r2SCAN+rVV10 run on hexagonal NbTe2 (space group P63/mmc), layer: kind 2 of 2 finished: exfoliation energy = 23.6 meV/Å², exfoliation energy = 94 meV/atom, layer ionisation energy = 5.18 eV
r2SCAN+rVV10 run on rhombohedral Br8MgPb3 (space group R-3m) finished: exfoliation energy = 10.3 meV/Å², exfoliation energy = 55 meV/atom, exfoliation energy from a better stacking = 10.9 meV/Å²
r2SCAN+rVV10 run on monoclinic GeP (space group C2/m) finished: exfoliation energy = 18.4 meV/Å², exfoliation energy = 60 meV/atom, layer ionisation energy = 5.94 eV, layer electron affinity = 3.96 eV
r2SCAN+rVV10 run on monoclinic AgMnP2S6 (space group C2) finished: exfoliation energy = 16.6 meV/Å², exfoliation energy = 53 meV/atom, layer ionisation energy = 6.00 eV, layer electron affinity = 5.85 eV, layer thickness between outermost nuclei = 3.39 Å